[PBEsol] Y₄MgS₂ (No. 63): cell volume V = 690.8 Å³, number of formula units Z = 4, volume per atom = 24.67 Å³
[r²SCAN+rVV10] SnGe3Te4 (Pmmm): cell volume V = 220.8 Å³, number of atoms in the cell = 8, volume per atom = 27.60 Å³
[PBEsol] monoclinic MoO2 (P21/c): unit cell volume = 130.1 Å³, number of formula units Z = 4
[PET-OMAD-S+D3(BJ) (machine-learned potential)] Hf₂TiS₆ (No. 2): unit cell volume = 172.1 Å³, number of formula units Z = 1
[PBEsol] Tl₃CeF₆ (No. 225): unit cell volume (40 atoms) = 901.3 Å³
[r²SCAN] MgZrOsSn (No. 216): cell volume = 285.8 Å³, number of formula units Z = 4, volume per atom = 17.86 Å³
[r²SCAN] Ca₄LaN₃ (No. 166): cell volume V (hexagonal axes) = 551.0 Å³, number of atoms in the cell = 24
[PBEsol] SrTi₂B₂O₇ (No. 155): conventional cell volume (hexagonal axes) = 562.4 Å³, number of atoms in the cell = 36
[r²SCAN+rVV10] La₂CoS (No. 63): unit-cell volume (Z = 4) = 409.1 Å³
[r²SCAN+rVV10] Ca₂Mn₂(CN₂)N₂ (No. 166): unit-cell volume (hexagonal axes) = 355.1 Å³, number of atoms in the cell = 27
[PBE] LuAu₂ (No. 139): unit cell volume (6 atoms) = 122.1 Å³
[r²SCAN+rVV10] Ba₃GeO (No. 137): cell volume V = 1218 Å³, number of formula units Z = 8
[r²SCAN] Pd₂Cu (No. 194): unit-cell volume = 83.46 Å³, number of atoms in the cell = 6
[HSE06] TaPd2 (Immm): volume of the unit cell = 93.10 Å³, number of formula units Z = 2, volume per atom = 15.52 Å³
[PET-OMat-S (machine-learned potential)] CrNi (No. 123): cell volume = 22.09 Å³, number of atoms in the cell = 2, volume per atom = 11.04 Å³
[optB88-vdW] TiWCu (No. 107): cell volume V (6 atoms) = 88.62 Å³
[r²SCAN+rVV10] YMoSbO₇ (No. 15): volume of the conventional unit cell = 1026 Å³, number of atoms in the cell = 80
[r²SCAN] Sr₂Au₃Al₆ (No. 189): unit cell volume (Z = 1) = 234.9 Å³, volume per atom = 21.35 Å³
[r²SCAN] Y₂PdSn₃ (No. 8): unit cell volume = 290.4 Å³, number of atoms in the cell = 12
[MACE-MPA-0+D3(BJ) (machine-learned potential)] SnS₂ (tin disulfide) (No. 60): volume of the conventional unit cell = 263.6 Å³, number of formula units Z = 4
[r²SCAN+rVV10] Cs₂HgGeCl₆ (No. 225): volume of the unit cell = 1161 Å³, number of formula units Z = 4, volume per atom = 29.03 Å³
[r²SCAN] Ti₂O₃F₂ (No. 141): unit cell volume = 354.2 Å³, number of atoms in the cell = 28, volume per atom = 12.65 Å³
[r²SCAN+rVV10] TeSO₅ (No. 2): unit-cell volume (56 atoms) = 747.0 Å³, volume per atom = 13.34 Å³
[r²SCAN] HfTaSi (I4/mmm): volume of the conventional unit cell = 212.5 Å³, number of formula units Z = 4, volume per atom = 17.71 Å³
[PBEsol+D3(BJ)] SiC (silicon carbide) (No. 187): unit cell volume (Z = 2) = 43.09 Å³
[SevenNet-l3i5 (machine-learned potential)] Cd₂SeTe (No. 59): unit cell volume = 211.2 Å³, number of atoms in the cell = 8
[PBE] marcasite-type ruthenium diantimonide: unit-cell volume = 134.0 Å³, number of formula units Z = 2
[r²SCAN+rVV10] ThTiF₈ (No. 125): unit-cell volume (Z = 2) = 286.0 Å³
[PBE] LuSbO₃ (No. 148): unit cell volume (hexagonal axes) = 626.1 Å³, number of formula units Z = 6
[r²SCAN] RbHgF (No. 129): volume of the unit cell (Z = 2) = 159.5 Å³
[r²SCAN] HfNbMn2 (I4/mmm): unit cell volume = 136.2 Å³, number of formula units Z = 2, volume per atom = 17.02 Å³
[r²SCAN] In₃GaSb₃As (No. 6) (remark: doubtful: this method may have relaxed the cell to another structure than the given one): cell volume = 254.4 Å³, number of formula units Z = 1